hybrid DFT (HSE06) predicts that Ba2SrTeO6 [#148] has a net magnetic moment of 0.00 μB per formula unit.
DFT (r2SCAN) gives U2V2O11 [#14] a magnetic moment of 0.00 μB per formula unit.
r2SCAN+U predicts that MnSbO3F [#9] has a magnetic moment of 0.00 μB/formula unit.
r2SCAN+rVV10 predicts that CsNiPuS3 [#63] has a net moment of 3.0 μB/formula unit.
DFT-PBEsol predicts that Hf2Ni8ZnP [Pmmm] has a magnetic moment per formula unit of 0.00 μB.
r2SCANh predicts that Zn2Ta2O7 [C2/m] has a total magnetic moment of 0.00 μB per formula unit.
HSEsol predicts that AuBS2 [#72] has a total spin moment of 0.00 μB/formula unit.
HSE03 predicts that NaFeO2 [R-3m] (remark: doubtful: the run may have ended in a false, metastable or unconverged electronic or spin state; other calculations of this phase find no net moment) has a magnetic moment per formula unit of 1.0 μB.